Computed values

## V5Se4 (space group I4/m)
PBEsol results
unit cell volume (Z = 2): 275.8 Å³
volume per atom: 15.32 Å³